Within PBE+D3(BJ), HfVS4 [#10] is found to have a magnetic moment per formula unit of 1.02 μB.

FeCo3S8 [#148] was studied in PBE, where its magnetic moment per formula unit equals 2.48 μB.

Y8Ni2Pd [#12] was studied in r2SCAN, where its magnetic moment per formula unit equals 0.9 μB.

Within r2SCAN+U, FeRhSbO6 [#163] is found to have a magnetic moment per formula unit of 1.00 μB.